Simulation summary

## Y2MgSe4 (Fd-3m), self-localized electron
r2SCAN+rVV10 results
remark: no self-trapped carrier was found
trapping energy: 0.00 eV

## TlCu3Se2 (C2/m), free holes
r2SCAN+SOC results
remark: The undoped crystal's own electrons and holes change the coefficient by 10 μV/K or more up to 10¹⁹ per cm³ at 300 K, up to 10²⁰ at 600 K and up to 10²⁰ at 900 K, and the second set's often at heavier doping and lower temperature too. Those values, of which some even have their sign reversed, hang on the gap, and on giving electrons and holes the same relaxation time. r2SCAN usually makes a gap too narrow. HSE06 gives these bands a gap of 0.62 eV
Seebeck coefficient at 900 K (doping 1e+18 per cm³): -88 μV/K
Seebeck coefficient at 900 K (doping 1e+19 per cm³): -74 μV/K
Seebeck coefficient at 900 K (doping 1e+20 per cm³): 64 μV/K
Seebeck coefficient at 900 K (doping 1e+21 per cm³): 130 μV/K

## LaHfNbO6 (P312)
r2SCAN results
shear modulus (Hill average): 57.37 GPa
Young's modulus (Hill average): 151.9 GPa
elastic constant C11: 280.9 GPa
elastic constant C12: 143.0 GPa
elastic constant C13: 95.30 GPa

## ZrRh (001) surface (Pnma), outermost layer Zr, subsurface Rh
r2SCAN results
surface energy: 1.8 J/m²

## MnPd5 (Cmmm)
HSE03 results
volume: 15 Å³ per atom

## Ca3YV4O12 (Pm)
r2SCAN+U results
elastic constant (C11): 318 GPa
elastic constant (C12): 119 GPa
elastic constant (C13): 150 GPa
elastic constant (C22): 329 GPa
elastic constant (C23): 122 GPa
elastic constant (C33): 318 GPa

## ordered Ga0.25Al0.75P (P-43m), free holes
HSE06+SOC results
highest power factor over relaxation time (300 K): 20 ×10¹⁰ W/(m K² s)
highest power factor over relaxation time (600 K): 54 ×10¹⁰ W/(m K² s)
highest power factor over relaxation time (900 K): 96 ×10¹⁰ W/(m K² s)

## BaPtAl9 (P6_3/mmc)
r2SCAN results
elastic constant (C11): 110 GPa
elastic constant (C12): 47.7 GPa
elastic constant (C13): 54.2 GPa
elastic constant (C33): 189 GPa
elastic constant (C44): 53.0 GPa

## Ba3In2Sb4 (Pnnm)
r2SCAN+rVV10 results
bulk modulus: 33 GPa

## RbBa2ReN4 (Pmn2_1)
r2SCAN results
distance to the next valence band: 0.00 eV

## RbGaBiH (P3m1)
PBEsol results
shear modulus (Hill average): 13.59 GPa
Young's modulus (Hill average): 34.07 GPa
elastic constant C11: 59.76 GPa
elastic constant C12: 20.64 GPa
elastic constant C13: 11.12 GPa

## CdSbAt (P2_1/m)
r2SCAN shifted to the HSE06 gap+SOC results
refractive index at 589 nm (at 30° from c): 3.28
refractive index at 589 nm (along b): 3.28
refractive index at 589 nm (at 14° from a): 3.44

## BaSrMgP2 (Cmc21)
r2SCAN+rVV10 and r2SCAN results
strongest infrared line: 230 cm-1
strongest infrared line's intensity: 451 km/mol
total infrared intensity: 2572 km/mol
highest polar longitudinal frequency: 357 cm-1

## LaRuAl11 (C2/m)
r2SCAN results
elastic constant (C46): -12.5 GPa

## Ni14RhPt (Amm2)
r2SCAN+SOC results
orbital moments (spins along a, Pt): 0.046 μB
orbital moments (spins along c, Pt): 0.064 μB

## Fr2AgAmCl6 (Fm-3m)
r2SCAN+rVV10 shifted to the HSE06 gap results
refractive index at long wavelengths: 1.79
electronic permittivity: 3.20
refractive index at 589 nm: 1.85
onset of direct absorption at 1 per μm: 2.55 eV
computed onset above band gap: 0.12 eV
onset of direct absorption at 10 per μm: 3.48 eV

## hexagonal MoTe2, hafnium dopant on a molybdenum site, 1 of 8 replaced
PBEsol results
remark: doubtful: it includes the strain energy of another functional's geometry
substitution energy: -0.9 eV

## VP (P-6m2)
r2SCAN results
lattice constant a: 3.121 Å
lattice constant c: 3.141 Å
density: 5.131 g/cm³
mean distance to the nearest neighbour: 2.391 Å
mean distance from V to its 6 nearest neighbours: 2.391 Å
experimental value: VP (P63/mmc): density 5 g/cm³ (X-ray)

## GaSeS (P1)
r2SCAN+rVV10 results
computed least direct gap: 1.22 eV

## KCa2Cd2Sb3 (Pnma)
r2SCAN+rVV10 results
distance to the next valence band: 0.00 eV

## ZrTaNb2 (P4/mmm)
r2SCAN results
interband ε2 (0.5 eV): 98
interband ε2 (0.75 eV): 37
interband ε2 (1 eV): 39
interband ε2 (1.25 eV): 26
interband ε2 (1.5 eV): 21
interband ε2 (2 eV): 12

## NbVNi4 (Cmmm)
rVV10 results
density of states within about 0.4 eV of the Fermi level: 0.762 states/eV per atom

## Na2HOBr (P21/m)
AM05 results
mean electronic relative permittivity: 2.698
long-wavelength refractive index (mean over directions): 1.643

## SrN (C2/m)
r2SCAN results
net magnetic moment: 0.0 μB per atom

## Mn2Ge (P63/mmc), Ag substituting for Mn (11-fold site), 4.17% Ag
r2SCAN results
lattice constant a: 4.285 Å
lattice constant c: 5.351 Å
mean distance from the doped site to its 11 nearest neighbours: 2.754 Å
change in volume per atom: 3.257 %

## Rb2Li2GeO4 (001) surface (P-1), outermost layer Rb, subsurface O, from the bulk band edges
HSE06 results
surface electron affinity: -0.8 eV

## amorphous Ge17S83
r2SCAN+rVV10 results
remark: a learned potential made the glass
electronic dielectric constant: 4.48
static dielectric constant: 5.34

## Na2InBiI6 (R3)
PBEsol results
lowest optical phonon at the zone centre (negative if imaginary): 26.54 cm⁻¹
mean electronic relative permittivity: 6.046
long-wavelength refractive index (mean over directions): 2.459

## ordered Mg0.5Cd0.5Te (Amm2)
r2SCAN+SOC results
valence spin splitting: 0.00 meV
valence spin splitting coefficient α: 0.14 eV Å
conduction spin splitting: 0.00 meV
conduction spin splitting coefficient α: 0.18 eV Å

## perovskite YScO3, magnesium dopant on an yttrium site, Δμ at the growth limit of lowest defect ΔHf
r2SCAN with HSE06 band edges results
formation energy with Fermi level at valence band top (charge +1): 1.61 eV
formation energy with Fermi level at valence band top (charge 0): 2.11 eV
formation energy with Fermi level at valence band top (charge -1): 2.99 eV

## Ho2PdGe6 (Amm2)
r2SCAN results
resistivity times mean free path along worst axis: 55.8 ×10⁻¹⁶ Ω m²

## ScGaO3 (P63/mmc), holes
r2SCAN+SOC results
Seebeck coefficient at 300 K (doping 1e+18 per cm³): 581 μV/K
Seebeck coefficient at 300 K (doping 1e+19 per cm³): 384 μV/K
Seebeck coefficient at 300 K (doping 1e+20 per cm³): 200 μV/K
Seebeck coefficient at 300 K (doping 1e+21 per cm³): 74 μV/K